First-principles data

1. MgLaAgIn (space group F4̄3m, cubic): LDA cell volume 371.3 Å³, number of formula units Z 4
2. PbMn₄SeTe₄ (space group R3m, rhombohedral): LDA cell volume (hexagonal axes) 913.2 Å³, number of formula units Z 3
3. C2N2O6S2 (space group C2/c): r2SCAN+D3(BJ)-ATM cell volume 620.5 Å³, number of atoms in the cell 48
4. CePt₃B (space group P4mm, tetragonal): r2SCAN unit cell volume (Z = 1) 82.10 Å³
5. Co₃CuAl₂ (space group P4mm, tetragonal): AM05 conventional cell volume (6 atoms) 68.31 Å³
6. rock-salt YS (space group Fm-3m): r2SCAN cell volume 168.7 Å³, number of formula units Z 4
7. Cs3NaS2 (space group Ibam): r2SCAN+rVV10 cell volume 865.9 Å³, number of formula units Z 4
8. ordered AlSe₀.₅S₀.₅ (space group Cm, monoclinic): r2SCAN+D3(BJ) unit-cell volume (8 atoms) 193.9 Å³
9. Hf2SnSSe5 (space group P3m1): HSE06+D3(BJ) unit cell volume 212.8 Å³, number of formula units Z 1
10. ordered Al₀.₅In₀.₅P (space group P4/mmm, tetragonal): r2SCAN conventional cell volume 74.38 Å³, number of atoms in the cell 4
11. KCrF₄ (space group P4/mbm, tetragonal): r2SCAN+U conventional cell volume 171.7 Å³, number of atoms in the cell 12
12. Zr3TaSi2Ge2 (space group Fmmm): PBE volume of the conventional unit cell 581.9 Å³, number of atoms in the cell 32